{"formula": "rhombohedral VCaCs₂Br₆", "sg": "#166", "xc": "r2SCAN+U+rVV10 shifted to the HSE06 gap", "ordinary refractive index at 589 nm": 1.80, "refractive index nc at 589 nm": 1.82}
{"formula": "NdGdCu2O2S2", "sg": "P4mm", "xc": "r2SCAN shifted to the HSE06 gap", "ordinary refractive index at 589 nm": 2.69, "refractive index nc at 589 nm": 2.55}
{"formula": "monoclinic VHg₃Se₂F₆", "sg": "#12", "xc": "r2SCAN+U+rVV10 shifted to the HSE06 gap", "n (λ = 589 nm, E nearly ⊥ ab)": 2.09, "refractive index for 589 nm light polarised at an angle of 9° to the a-axis": 2.14, "real part of the refractive index for E ∥ b at 589 nm": 2.15}
{"formula": "Pb2O(OH)I", "sg": "C2/m", "xc": "r2SCAN+rVV10 shifted to the HSE06 gap", "real part of the refractive index for E ∥ b at 589 nm": 2.07, "refractive index at 589 nm normal to the ab plane": 2.30, "refractive index for 589 nm light polarised parallel to the a-axis": 2.39}
{"formula": "orthorhombic PdFr₂Po₂", "sg": "#71", "xc": "r2SCAN+rVV10 shifted to the HSE06 gap", "refractive index for 589 nm light polarised parallel to the a-axis": 2.72, "real part of the refractive index for E ∥ b at 589 nm": 3.42, "refractive index nc at 589 nm": 2.45}
{"formula": "tetragonal SnBeAg₂S₄", "sg": "#82", "xc": "r2SCAN shifted to the HSE06 gap", "ordinary refractive index at 589 nm": 2.78, "refractive index nc at 589 nm": 2.84}
{"formula": "monoclinic ReLi₂Na₃O₆", "sg": "#12", "xc": "r2SCAN shifted to the HSE06 gap", "index of refraction at 589 nm for light polarized 32° from the c-axis": 2.13, "real part of the refractive index for E ∥ b at 589 nm": 2.18, "refractive index for 589 nm light polarised at an angle of 13° to the a-axis": 2.20}
{"formula": "orthorhombic AlAsS₄", "sg": "#23", "xc": "r2SCAN+rVV10 shifted to the HSE06 gap", "refractive index for 589 nm light polarised parallel to the a-axis": 2.39, "real part of the refractive index for E ∥ b at 589 nm": 2.16, "refractive index nc at 589 nm": 2.16}